With r2SCAN+rVV10, we obtain for Y2Tc3NiP4 in No. 115 (remark: the magnetic order is undecided) a magnetic moment per formula unit of 0.00 μB.

Calculations on CoNiAl2 in No. 10 with r2SCAN meta-GGA (remark: another spin order may be lower) yield a total magnetic moment per formula unit of 1.05 μB.

Calculations on MnNi2As in No. 123 with vdW-DF yield a total spin moment per formula unit of 0.00 μB.

With r2SCAN+rVV10, we obtain for Rb2Li12S7 in P-6 a magnetic moment of 0.00 μB/formula unit.

Calculations on FeRhPd2 in No. 123 with v2-sregTM (remark: another spin order may be lower) yield a total magnetic moment of 4.63 μB per formula unit.

With r2SCAN meta-GGA, we obtain for SrLuY3Si4 in No. 59 a total magnetic moment of 0.00 μB/formula unit.

Calculations on LaCuAl4Ge2 in P4/mmm with DFT (PBEsol) yield a total magnetic moment per formula unit of 0.00 μB.

With r2SCAN+D4, we obtain for SbBrF2 in C2 a magnetic moment of 0.00 μB/formula unit.

With DFT (PBE), we obtain for LaCo2Sb2 in No. 129 a net magnetic moment of 0.8 μB per formula unit.

Calculations on Cr2Ta2S7 in No. 143 with r2SCAN meta-GGA yield a net magnetic moment of 2.00 μB/formula unit.

Calculations on Cd2EuSb2 in No. 164 with HSE06 hybrid DFT yield a magnetic moment of 7.00 μB/formula unit.

Calculations on Na2MgSi in No. 194 with HSE06+D3 yield a magnetic moment per formula unit of 0.00 μB.

Calculations on Be2B2O3 in I41/amd with r2SCAN meta-GGA yield a magnetic moment per formula unit of 0.00 μB.

Calculations on Cr2GaC MAX phase with DFT (PBEsol) (remark: the magnetic order is undecided) yield a total moment μ_tot of 0.00 μB per formula unit.

With r2SCAN meta-GGA, we obtain for Ni31Ga in I4/mmm a total spin moment per formula unit of 21.92 μB.

With r2SCAN meta-GGA, we obtain for NaAlF4 in C2/m a magnetic moment of 0.00 μB per formula unit.

With r2SCAN meta-GGA, we obtain for BaSc4Au4 in P4/nmm a magnetic moment per formula unit of 0.46 μB.

With r2SCANh, we obtain for Cs2RbHf3Ge3SbO16 in No. 8 a net magnetic moment per f.u. of 0.00 μ_B.

With r2SCAN meta-GGA, we obtain for Mg2GeSiN4 in No. 31 a net magnetic moment of 0.00 μB per formula unit.

Calculations on ReTiMo2Te8 in No. 25 with rVV10 yield a net moment per formula unit of 0.21 μB.

With r2SCAN+rVV10, we obtain for CaBiS2Cl in C2/m a magnetic moment of 0.00 μB/formula unit.

Calculations on SrAg2O2 in No. 141 with r2SCAN meta-GGA yield a total moment μ_tot of 0.00 μB per formula unit.

With r2SCAN meta-GGA, we obtain for Ta3Mn4Al in No. 123 a total spin moment of 5.61 μB/formula unit.

Calculations on Y2Mg5Pt5Sn3 in No. 156 with DFT (PBE) yield a total magnetic moment of 0.00 μB per formula unit.